Computed values

Compound; Symmetry; Method; Mean Bader basin volume (Ti) [Å³]; Mean Bader basin volume (Ga) [Å³]; Mean Bader basin volume (Al) [Å³]
Ti4Ga5Al; P4/m, tetragonal; r2SCAN meta-GGA; 11.8; 18.8; 14.9